Crystal  Symmetry  System  Functional  Remark  Result
Sc₃AsTe₃  P6₃/m  T = 300 K  r2SCAN+rVV10  metallic, and in good metals electrons carry most of the heat; the lattice part leaves out scattering by electrons, so may be too high  lattice thermal conductivity (a) 1.7 W/(m K); lattice thermal conductivity (b) 1.7 W/(m K); lattice thermal conductivity (c) 4.7 W/(m K)
CaFeF₅  P2₁/c  T = 300 K  r2SCAN+U  -  lattice thermal conductivity (a) 1.6 W/(m K); lattice thermal conductivity (b) 1.8 W/(m K); lattice thermal conductivity (c) 1.8 W/(m K)
BaGa₂O₄  Cmc2₁  T = 300 K  r2SCAN  -  lattice thermal conductivity 2.4 W/(m K); isotopically pure lattice thermal conductivity 2.4 W/(m K); lattice thermal conductivity in 100 nm grains 1.7 W/(m K); lattice thermal diffusivity 1.1 mm²/s; isochoric heat capacity 2.12 MJ/(m³ K); heat capacity weighted anharmonic linewidth percent of frequency 2.3
CoAs2O6  P-31m  at 600 K  r2SCAN+U  -  lattice thermal conductivity (a) 11 W/(m K); lattice thermal conductivity (b) 11 W/(m K); lattice thermal conductivity (c) 5.7 W/(m K)
TmAgSe₂  P2₁2₁2₁  T = 300 K  r2SCAN  -  lattice thermal conductivity 0.86 W/(m K); isotopically pure lattice thermal conductivity 0.86 W/(m K); lattice thermal conductivity in 100 nm grains 0.66 W/(m K); lattice thermal diffusivity 0.51 mm²/s; isochoric heat capacity 1.67 MJ/(m³ K); heat capacity weighted anharmonic linewidth percent of frequency 5.6
BiMn3(BO3)4  C2  at 600 K  r2SCAN+U  -  lattice thermal conductivity (a) 2.7 W/(m K); lattice thermal conductivity (b) 3.2 W/(m K); lattice thermal conductivity (c) 1.7 W/(m K)
rutile RuO₂  -  T = 600 K  r2SCAN  -  lattice thermal conductivity (a) 19 W/(m K); lattice thermal conductivity (b) 19 W/(m K); lattice thermal conductivity (c) 35 W/(m K)
FeCrIrO₆  P-31c  T = 300 K  r2SCAN+U  -  lattice thermal conductivity (a) 5.7 W/(m K); lattice thermal conductivity (b) 5.7 W/(m K); lattice thermal conductivity (c) 6.0 W/(m K)
Sn₃O₄  Pbam  T = 600 K  r2SCAN  -  lattice thermal conductivity 3.0 W/(m K); isotopically pure lattice thermal conductivity 3.0 W/(m K); lattice thermal conductivity in 100 nm grains 2.5 W/(m K); lattice thermal diffusivity 1.3 mm²/s; isochoric heat capacity 2.38 MJ/(m³ K); heat capacity weighted anharmonic linewidth percent of frequency 5.2
Ca₅Ge₂P₆  Pbam  T = 600 K  r2SCAN  -  lattice thermal conductivity (a) 1.6 W/(m K); lattice thermal conductivity (b) 1.1 W/(m K); lattice thermal conductivity (c) 2.7 W/(m K)
MgCo₂SbO₆  R3  T = 600 K  r2SCAN+U  -  lattice thermal conductivity (a) 7.0 W/(m K); lattice thermal conductivity (b) 7.0 W/(m K); lattice thermal conductivity (c) 4.8 W/(m K)
Ca₂(O₂)F₂  C2/m  T = 300 K  r2SCAN  -  lattice thermal conductivity (a) 9.8 W/(m K); lattice thermal conductivity (b) 9.8 W/(m K); lattice thermal conductivity (c) 8.7 W/(m K)